Simulation summary

1. AgPS in Pnma: SG4 volume of the unit cell 238.5 Å³, number of formula units Z 4, volume per atom 19.88 Å³
2. Mo in Fm-3m: DFT-r2SCAN cell volume (4 atoms) 63.63 Å³
3. InAl3N3As in P3m1: DFT-PBEsol unit cell volume (Z = 1) 113.7 Å³
4. MnF4 in I4_1md: r²SCAN+U volume of the conventional unit cell (Z = 4) 228.2 Å³, volume per atom 11.41 Å³
5. AgCu4 in P4/mmm: MACE-MPA-0 (machine-learned potential) cell volume V 132.8 Å³, number of formula units Z 2
6. CuO2 in P2_1/c: r²SCAN+U+rVV10 cell volume V 58.44 Å³, number of formula units Z 2
7. K2CaBr4 in Pbam: r²SCAN+rVV10 volume of the conventional unit cell (Z = 2) 470.4 Å³
8. LiScTaCoCu2Al3 in Pm: BEEF-vdW volume of the conventional unit cell (9 atoms) 138.2 Å³, volume per atom 15.36 Å³
9. rhombohedral Bi2Te3: r²SCAN+D4 unit-cell volume (hexagonal axes, Z = 3) 529.0 Å³
10. Hg4Ga4SSe7 in P3m1: PBE+D3(BJ) cell volume V 394.1 Å³, number of formula units Z 1
11. Nb2PtAu in I4/mmm: DFT (LDA) unit cell volume 128.7 Å³, number of formula units Z 2
12. Cs2LiInCl6 in Fm-3m: DFT-PBEsol cell volume V 1068 Å³, number of atoms in the cell 40
13. In4Se3S in Pm: MACE-MPA-0+D3(BJ) (machine-learned potential) unit cell volume 235.1 Å³, number of formula units Z 1
14. Pd4O3Cl2 in I-4m2: r²SCAN+rVV10 volume of the unit cell 274.7 Å³, number of formula units Z 2, volume per atom 15.26 Å³
15. tetragonal LaVO4 in I4_1/amd: DFT-PBEsol volume of the unit cell 358.3 Å³, number of formula units Z 4, volume per atom 14.93 Å³
16. double perovskite Sr2MgOsO6: DFT-HSE06 volume of the conventional unit cell (20 atoms) 244.0 Å³, volume per atom 12.20 Å³
17. Co2InAlO6 in Pna2_1: r²SCAN+U unit cell volume 397.2 Å³, number of formula units Z 4
18. Fe6Co in I4/mmm: MACE-MPA-0 (machine-learned potential) cell volume (Z = 2) 165.3 Å³
19. ZrRuN2 in P-3m1: DFT-PBE conventional cell volume 44.40 Å³, number of formula units Z 1
20. BAl5N5Sb in P3m1: rev-vdW-DF2 cell volume V 149.3 Å³, number of atoms in the cell 12
21. WPt12In3 in P4/mmm: DFT-r2SCAN cell volume V (16 atoms) 255.5 Å³
22. Fe4Co3Ni in Pmm2: EAM (force field) unit cell volume 90.56 Å³, number of atoms in the cell 8, volume per atom 11.32 Å³
23. TmBi2O4I in P4/mmm: SevenNet-l3i5 (machine-learned potential) volume of the conventional unit cell 149.3 Å³, number of atoms in the cell 8
24. VNiP in F-43m: DFT-r2SCAN unit cell volume (Z = 4) 159.6 Å³
25. Fe4Ni3Pt3Cu2 in I4/mmm: EAM (force field) cell volume 282.4 Å³, number of formula units Z 2
26. SnSiP2 in I-42d: DFT-HSE06 unit cell volume 342.2 Å³, number of formula units Z 4
27. KMgPO4 in I-4: DFT-r2SCAN cell volume 217.1 Å³, number of atoms in the cell 14
28. AuCu3Zn4 in P4/mmm: DFT-r2SCAN unit cell volume 106.3 Å³, number of atoms in the cell 8, volume per atom 13.29 Å³
29. delafossite AgAlO2 in R-3m: DFT-PBEsol (remark: doubtful: it relaxed to a cell whose proportions differ from the given one's by over 8%) unit-cell volume (hexagonal axes, Z = 3) 131.4 Å³
30. MgZnO2 in Imma: MACE-MPA-0 (machine-learned potential) volume of the unit cell 317.4 Å³, number of formula units Z 8
31. TaNbMn2 in P4/mmm: BEEF-vdW cell volume V 57.60 Å³, number of formula units Z 1, volume per atom 14.40 Å³
32. CdZnSeTe in R3m: PET-MAD-S 1.6 (machine-learned potential) unit-cell volume (hexagonal axes, 12 atoms) 344.6 Å³